| formula | space group | functional | result |
|---|---|---|---|
| ordered KLi₂P₀.₅Sb₀.₅ | Pmm2 | DFT (PBEsol) | compression modulus 21 GPa |
| AlAuTa | I4mm | PET-OMAD-S (machine-learned potential) | elastic constant C44 96.57 GPa; Poisson's ratio (Voigt–Reuss–Hill average) 0.346; longitudinal sound speed in the polycrystalline material 4.199 km s⁻¹; vt (polycrystal) 2.039 km s⁻¹; θD^el 269.4 K |